Calculated properties

Formula, Symmetry, Functional, Net moment [μB per atom]
AlCuYP, Pmmn, r2SCAN+rVV10, 0.00
CoCeRbF₆, Imma, r2SCAN+U, 0.00
ilmenite-type zinc metatitanate, -, HSE06, 0.00
La2ZnNiS5, P4/ncc, r2SCAN+rVV10, 0.00
V2Fe2Co3, R3m, PBEsol, 1.16
In₂Se₂S, I4₁md, r2SCAN, 0.00
Ti4Mn, I4/m, r2SCAN, 0.00
Al₂CS, I4̄2d, r2SCAN, 0.00